DFT-r2SCAN predicts that monoclinic Pb13O10Br6 [No. 15] has an energy above hull of 0.0 meV/atom, a cohesive energy of 3.78 eV/atom, a density of 7.66 g/cm³ and a formation energy with spin-orbit coupling of -1.140 eV/atom.
DFT-r2SCAN gives RhIrZnSi [F-43m] a shear modulus of 62.3 GPa, a Young's modulus of 173 GPa, a Poisson ratio of 0.39, a density of 12.5 g/cm³, a hydrostatic bulk modulus of 251 GPa and a universal anisotropy index of 0.41.